DFT results

[r2SCAN meta-GGA] MgNi5Ga4 (P4/mmm): unit cell volume (10 atoms) = 123.2 Å³, volume per atom = 12.32 Å³
[DFT (PBE)] Hf2TiWN4 (P2/m): volume of the unit cell (Z = 1) = 86.29 Å³